Simulation summary

formula  space group  theory  magnetic moment [μB per atom]
monoclinic CrPa(PO4)2  C2/m  r2SCAN+U  0.42